Calculated properties

Y2Pd5Ga5 [Pmmm] by r²SCAN => V/N 17.4 Å³ per atom
SrAg₃Au₉ [C2/m, #12] by r²SCAN => R(450 nm) 48 %, R(550 nm) 69 %, R(633 nm) 75 %, R(650 nm) 76 %
Sr₂Ag₂PSb [P6̄m2, #187] by LDA (remark: doubtful: it includes the strain energy of another functional's geometry) => formation enthalpy -0.77 eV/atom
Sc₃In₃AlN₇ [R3m, #160] by MACE-MPA-0 (machine-learned potential) => elastic tensor component C44 102.6 GPa, Hill-averaged Poisson ratio 0.246, isotropic aggregate VP 7.410 km/s, polycrystalline shear wave velocity 4.303 km/s, ΘD (elastic) 625.9 K